DFT results

Formula	Symmetry	System	Theory	Remark	Result
stannite ZnCu$_{2}$SiS$_{4}$	No. 121	conduction-band electrons	HSE06+SOC	-	highest power factor over relaxation time (300 K) 6.1 ×10¹⁰ W/(m K² s); highest power factor over relaxation time (600 K) 28 ×10¹⁰ W/(m K² s); highest power factor over relaxation time (900 K) 65 ×10¹⁰ W/(m K² s)
BaSb$_{2}$B$_{2}$O$_{7}$	No. 155	O monovacancy, 3b (0, 0, 0.5)	r2SCAN with HSE06 band edges	further charges may be stable	transition level above valence band (+2/+1) 2.96 eV; transition level below conduction band (+2/+1) 0.63 eV; transition level above valence band (+1/0) 3.10 eV; transition level below conduction band (+1/0) 0.48 eV
Mg-Rh-Ir-In compound MgRhIrIn	No. 216	-	r²SCAN	-	shear modulus 85.4 GPa; Young's modulus 219 GPa; Poisson ratio 0.28; density 11.5 g/cm³; hydrostatic bulk modulus 170 GPa; universal anisotropy index 0.36
Cd$_{3}$Te$_{2}$O$_{6}$Br$_{2}$	No. 12	-	r2SCAN+rVV10	-	electron density of states mass 0.99 m_e; effective density of conduction states at 300 K 2.5e+19 per cm³; distance to the next conduction band 0.59 eV; hole mass 1.4 m_e; hole density of states mass 2.1 m_e; effective density of valence states at 300 K 7.7e+19 per cm³
aluminum titanate (010) grown on cubic carbon(110)	-	-	r2SCAN+rVV10	-	shortest distance across 1.41 Å
LaTiGe$_{3}$ (lanthanum titanium germanide)	No. 194	-	r²SCAN	-	rms displacement along one axis at 0 K (La) 0.036 Å; rms displacement along one axis at 0 K (Ti) 0.041 Å; rms displacement along one axis at 0 K (Ge) 0.040 Å
SrRa$_{3}$Po$_{4}$	No. 65	-	r2SCAN+rVV10	-	electron density of states mass 0.70 m_e; effective density of conduction states at 300 K 1.5e+19 per cm³; distance to the next conduction band 0.03 eV; hole mass 0.67 m_e; hole density of states mass 1.5 m_e; effective density of valence states at 300 K 4.6e+19 per cm³
Zn-Zr-Ir-Ni compound ZnZrIrNi	No. 216	constrained to the MgZrIrNi lattice	GGA-PBEsol	-	lowest optical phonon at the zone centre (negative if imaginary) 117.4 cm⁻¹
Mn$_{2}$NaNS	No. 99	-	r²SCAN	-	calculated band gap 0.70 eV
Bi$_{6}$MoO$_{12}$ (bismuth molybdenum oxide)	No. 148	hole carriers	HSE06+SOC	-	highest power factor over relaxation time (300 K) 9.6 ×10¹⁰ W/(m K² s); highest power factor over relaxation time (600 K) 24 ×10¹⁰ W/(m K² s); highest power factor over relaxation time (900 K) 31 ×10¹⁰ W/(m K² s)
PtP$_{2}$O$_{6}$	No. 53	Pt monovacancy	HSE	further charges may be stable	transition level above valence band (-1/-2) 1.06 eV; transition level below conduction band (-1/-2) 3.33 eV
BaZn$_{2}$AlSi (barium zinc aluminum silicide)	No. 107	-	r²SCAN	-	mean Bader charge (Ba) 1.18 e; mean Bader charge (Zn) -0.33 e; mean Bader charge (Al) 0.64 e; mean Bader charge (Si) -1.16 e
Pt	No. 139	-	MS-B86bl	-	density of states within about 0.2 eV of the Fermi level 1.032 states/eV per atom; mean Fermi velocity 7.083 10⁵ m/s
CsLaZnTe$_{3}$ (cesium lanthanum zinc telluride)	No. 63	conduction-band electrons	HSE06+SOC	-	Seebeck coefficient at 300 K (doping 1e+18 per cm³) -496 μV/K; Seebeck coefficient at 300 K (doping 1e+19 per cm³) -302 μV/K; Seebeck coefficient at 300 K (doping 1e+20 per cm³) -127 μV/K
wurtzite GaN	P63mc	Be on Ga's site next to P on N's site	HSE	Be_Ga–P_N(+5) can rearrange into a lower defect; Be_Ga–P_N(+5) has rearranged away from the named sites; Be_Ga–P_N(+5) may not be converged; Be_Ga–P_N can rearrange into a lower defect	binding energy (positive if they attract) (Be_Ga(0) + P_N(+1) + 4 h⁺ → Be_Ga–P_N(+5)) 3.32 eV
Pb3ZrTi2O9	Pmm2	-	r²SCAN	-	highest phonon frequency 859 cm-1; highest longitudinal phonon frequency at gamma 822 cm-1; mean phonon frequency 297 cm-1; Debye temperature of the mean phonon frequency 569 K; widest phonon gap 0 cm-1; zero point energy 55.2 meV/atom